Simulation summary

[r2SCAN+rVV10] BBaBiS4 (P21/m, No. 11): total spin moment per formula unit = 0.00 μB